With r2SCAN, we obtain for PdIrMg$_2$ (Fm$\bar{3}$m, No. 225) a volume of the conventional unit cell (16 atoms) of 241.3 Å³ and a volume per atom of 15.08 Å³. With r2SCAN, we obtain for AlGaCu$_2$Pd$_2$Zr$_2$ (P$\bar{4}$m2, No. 115) a volume of the conventional unit cell of 126.1 Å³ and a number of formula units Z of 1. Calculations on ZnV$_2$N (P6$_3$/mmc, No. 194) with r2SCAN yield a volume of the conventional unit cell (8 atoms) of 92.11 Å³. Calculations on CuCa$_{15}$O$_{16}$ (C2/m, No. 12) with r2SCAN0 yield a volume of the conventional unit cell of 857.0 Å³ and a number of atoms in the cell of 64. Calculations on Cu$_2$Y$_7$Te$_2$ (Imm2, No. 44) with HSE06 yield a volume of the conventional unit cell of 602.6 Å³ and a number of atoms in the cell of 22. With r2SCAN+rVV10, we obtain for Pd$_2$Th$_2$P (I4/mmm, No. 139) a volume of the conventional unit cell (Z = 4) of 451.2 Å³. Calculations on Ir$_3$Ti$_2$Ca (P4/mmm, No. 123) with r2SCAN yield a volume of the conventional unit cell (6 atoms) of 99.70 Å³ and a volume per atom of 16.62 Å³. Calculations on Ta5SbAs3 (Cm) with PET-OMAD-S (machine-learned potential) yield a volume of the conventional unit cell of 335.9 Å³ and a number of formula units Z of 2. With r2SCAN+rVV10, we obtain for Tb$_2$Cs$_3$Br$_9$ (R$\bar{3}$c, No. 167) a volume of the conventional unit cell (hexagonal axes) of 3037 Å³, a number of atoms in the cell of 84 and a volume per atom of 36.16 Å³. Calculations on GaScN$_2$ (P4/mmm, No. 123) with WC yield a volume of the conventional unit cell of 42.36 Å³, a number of formula units Z of 1 and a volume per atom of 10.59 Å³. With PBEsol, we obtain for ReKF$_6$ (Fm$\bar{3}$m, No. 225) a volume of the conventional unit cell (Z = 4) of 732.8 Å³ and a volume per atom of 22.90 Å³. With r2SCAN+rVV10, we obtain for BiCdAs (R3m, No. 160) a volume of the conventional unit cell (hexagonal axes, Z = 3) of 234.4 Å³. With r2SCAN, we obtain for Mg$_2$Ge$_2$Sb$_3$As (C2, No. 5) a volume of the conventional unit cell (16 atoms) of 473.6 Å³. Calculations on RuRhTa$_2$ (P4/mmm, No. 123) with LDA yield a volume of the conventional unit cell of 60.76 Å³ and a number of formula units Z of 1. Calculations on AlYSc$_3$N$_5$ (I4mm, No. 107) with HSE06 yield a volume of the conventional unit cell of 230.9 Å³ and a number of formula units Z of 2. Calculations on Nb$_2$HfC$_3$ (P$\bar{3}$m1, No. 164) with SevenNet-l3i5 (machine-learned potential) yield a volume of the conventional unit cell of 70.77 Å³ and a number of formula units Z of 1. With r2SCAN+D4, we obtain for BiSbO$_2$I$_2$ (Pmma, No. 51) a volume of the conventional unit cell (12 atoms) of 290.9 Å³. With SevenNet-l3i5 (machine-learned potential), we obtain for SnHgNi$_6$ (R$\bar{3}$m, No. 166) a volume of the conventional unit cell (hexagonal axes) of 312.4 Å³ and a number of formula units Z of 3. Calculations on PdNi2AgSn2 (Cmmm) with PET-OMat-S (machine-learned potential) yield a volume of the conventional unit cell of 219.8 Å³ and a number of formula units Z of 2. With r2SCAN+U, we obtain for V$_3$Ga$_2$O$_8$ (C2/c, No. 15) a volume of the conventional unit cell (52 atoms) of 560.0 Å³ and a volume per atom of 10.77 Å³. Calculations on metacinnabar (mercury sulfide) with Stillinger-Weber (force field) yield a volume of the conventional unit cell (Z = 4) of 201.0 Å³. With r2SCAN+rVV10, we obtain for WSTe (Cm, No. 8) a volume of the conventional unit cell (Z = 8) of 528.1 Å³ and a volume per atom of 22.00 Å³. Calculations on Pt$_{12}$CrV$_3$ (P4/mmm, No. 123) with r2SCAN yield a volume of the conventional unit cell (Z = 1) of 236.6 Å³. With r2SCAN, we obtain for CuAgF$_4$ (P2$_1$/c, No. 14) a volume of the conventional unit cell of 148.7 Å³, a number of formula units Z of 2 and a volume per atom of 12.39 Å³. With PBEsol, we obtain for CdPb$_6$Te$_7$ (I4/mmm, No. 139) a volume of the conventional unit cell of 908.7 Å³ and a number of formula units Z of 2. With PBEsol, we obtain for Ag$_2$BaP$_2$ (I4/mmm, No. 139) a volume of the conventional unit cell of 203.5 Å³ and a number of atoms in the cell of 10. With GFN1-xTB (tight binding), we obtain for Ti2CN (Pmm2) a volume of the conventional unit cell (Z = 1) of 40.86 Å³. With PBEsol, we obtain for NiCoFe$_5$ (R3m, No. 160) (remark: doubtful) a volume of the conventional unit cell (hexagonal axes) of 213.1 Å³ and a number of atoms in the cell of 21. With r2SCAN, we obtain for WCoP$_2$ (P6$_3$/mmc, No. 194) a volume of the conventional unit cell (Z = 2) of 104.6 Å³. Calculations on Zr$_2$Na$_3$ClO$_6$ (Cm, No. 8) with r2SCAN yield a volume of the conventional unit cell of 350.9 Å³ and a number of formula units Z of 2. Calculations on Al$_9$NbTi$_2$ (Immm, No. 71) with PBEsol yield a volume of the conventional unit cell (24 atoms) of 374.4 Å³. With PBEsol, we obtain for InScN$_2$ (P4/nmm, No. 129) a volume of the conventional unit cell of 94.96 Å³ and a number of atoms in the cell of 8.